First-principles data

With DFT-r2SCAN, we obtain for FeGa2Sn in P-1, triclinic a conventional cell volume of 1603 Å³ and a number of atoms in the cell of 80. Calculations on MgPtSi in Pnma, orthorhombic with DFT-r2SCAN yield a conventional cell volume of 191.6 Å³, a number of formula units Z of 4 and a volume per atom of 15.97 Å³.